Simulation summary

Crystal, Space group, Functional, Remark, net magnetization [μB/atom], experiment
hexagonal antiperovskite Ba3SbN, -, PBE, -, 0.0, -
Na16In2S7, P4/mmm, r²SCAN+rVV10, -, 0.0, -
SrCd5, P6/mmm, r2SCAN, -, 0.0, -
NaCuRu2O6, C2/m, r²SCAN+rVV10, -, 0.0, -
NaMnPO4·H2O, Pmn2_1, r²SCAN+U+rVV10, -, 0.0, -
LiBe2AlS4, I-4, r2SCAN, -, 0.0, -
Lu2ZrO3F4, C2, r2SCAN, -, 0.0, -
Li4Si, R-3m, PBE, -, 0.0, -
Mg2PaN3, C2/m, r2SCAN, -, 0.0, -
ThAgAu2, Pmmn, r2SCAN, -, 0.0, -
rutile CrO2, P4_2/mnm, r²SCAN+U, -, 0.7, saturation moment per atom 0.677 μB (0 K)
Ni2PdO4, Cmmm, r²SCAN+U, -, 0.0, -
Ag3Sb, I4/mmm, r2SCAN, -, 0.0, -
NiCo3Fe2O8, C2/m, r2SCAN, -, 0.4, -
CoSc(BO3)2, R32, r²SCAN+rVV10, -, 0.0, -
LiMoCl4, P2/c, r²SCAN+rVV10, -, 0.0, -
CsNa2Pb2F7, I4/mmm, r2SCAN, -, 0.0, -
LiAuF4, C2/m, r2SCAN, -, 0.0, -
Ca2Hg, Pnma, r²SCAN+rVV10, -, 0.0, -
Fe2Ga2GeN5, C2, r2SCAN, -, 0.0, -
BaPt4Se6, C2/m, r2SCAN, -, 0.0, -
NIBr, C2/m, r²SCAN+rVV10, -, 0.0, -
BaHgPb, P6_3/mmc, r²SCAN+rVV10, -, 0.0, -
NaLuHgF6, P3, PBE0, -, 0.0, -
NbSe2Cl2, C2/m, HSE06, -, 0.0, -
NaLiBa2H6, R-3m, r2SCAN, -, 0.0, -
LiRaF3, P6_3/mmc, r²SCAN+rVV10, -, 0.0, -
Ba4Sr2Al9, R-3m, r2SCAN, -, 0.0, -
SmIrSi, Pnma, r2SCAN, 4f moments left out, 0.0, -
Nb4C3, Pm-3m, r²SCAN+rVV10, -, 0.0, -
diaspore-type ScO(OH), -, r²SCAN+rVV10, -, 0.0, -
Li7N2H, R-3m, r2SCAN, -, 0.0, -